Calculated properties

Q: What does r²SCAN give for BaRh2O6 [P-31m, No. 162]?
A: The distance to the convex hull is 38 meV per atom, the atomization energy per atom is 4.65 eV atom⁻¹, the density of states at the Fermi energy is 0.14 per eV per atom, the γ_band is 3.06 mJ/(mol K²) and the volumetric mass density is 5.50 g/cm3.